{"formula": "ZnSb2O4 (zinc antimonite)", "sg": "P42/mbc", "xc": "DFT-r2SCAN", "Zn RMS displacement per axis at 0 K [Å]": 0.044, "Sb RMS displacement per axis at 0 K [Å]": 0.038, "O RMS displacement per axis at 0 K [Å]": 0.062}
{"formula": "Mn5SnO12", "sg": "C2/m", "xc": "r²SCAN+U+rVV10", "Mn RMS displacement per axis at 0 K [Å]": 0.036, "Sn RMS displacement per axis at 0 K [Å]": 0.037, "O RMS displacement per axis at 0 K [Å]": 0.051}
{"formula": "AgScP2O7", "sg": "P21/c", "xc": "DFT-r2SCAN", "Ag RMS displacement per axis at 0 K [Å]": 0.056, "Sc RMS displacement per axis at 0 K [Å]": 0.041, "P RMS displacement per axis at 0 K [Å]": 0.041, "O RMS displacement per axis at 0 K [Å]": 0.061}
{"formula": "Ca2CuO2F2", "sg": "I4/mmm", "xc": "DFT-r2SCAN", "Ca RMS displacement per axis at 0 K [Å]": 0.047, "Cu RMS displacement per axis at 0 K [Å]": 0.038, "O RMS displacement per axis at 0 K [Å]": 0.060, "F RMS displacement per axis at 0 K [Å]": 0.061}
{"formula": "BS2", "sg": "P21/c", "xc": "r²SCAN+rVV10", "B RMS displacement per axis at 0 K [Å]": 0.065, "S RMS displacement per axis at 0 K [Å]": 0.062}
{"formula": "InCrSe3", "sg": "Pnma", "xc": "r²SCAN+rVV10", "In RMS displacement per axis at 0 K [Å]": 0.043, "Cr RMS displacement per axis at 0 K [Å]": 0.044, "Se RMS displacement per axis at 0 K [Å]": 0.044}
{"formula": "HoCoSi2", "sg": "Cmcm", "xc": "DFT-r2SCAN", "Ho RMS displacement per axis at 0 K [Å]": 0.032, "Co RMS displacement per axis at 0 K [Å]": 0.041, "Si RMS displacement per axis at 0 K [Å]": 0.049}
{"formula": "La4MgSi3O13", "sg": "P63", "xc": "DFT-r2SCAN", "La RMS displacement per axis at 0 K [Å]": 0.033, "Mg RMS displacement per axis at 0 K [Å]": 0.056, "Si RMS displacement per axis at 0 K [Å]": 0.041, "O RMS displacement per axis at 0 K [Å]": 0.059}
{"formula": "Dy4B6O15", "sg": "C2/c", "xc": "DFT-r2SCAN", "Dy RMS displacement per axis at 0 K [Å]": 0.030, "B RMS displacement per axis at 0 K [Å]": 0.049, "O RMS displacement per axis at 0 K [Å]": 0.051}
{"formula": "Cu2ZrIn", "sg": "Fm-3m", "xc": "DFT-r2SCAN", "Cu RMS displacement per axis at 0 K [Å]": 0.048, "Zr RMS displacement per axis at 0 K [Å]": 0.037, "In RMS displacement per axis at 0 K [Å]": 0.036}
{"formula": "NbO2 (niobium dioxide)", "sg": "P21/c", "xc": "DFT-r2SCAN", "Nb RMS displacement per axis at 0 K [Å]": 0.031, "O RMS displacement per axis at 0 K [Å]": 0.056}
{"formula": "Ir4Si5", "sg": "P21/m", "xc": "DFT-r2SCAN", "Ir RMS displacement per axis at 0 K [Å]": 0.028, "Si RMS displacement per axis at 0 K [Å]": 0.044}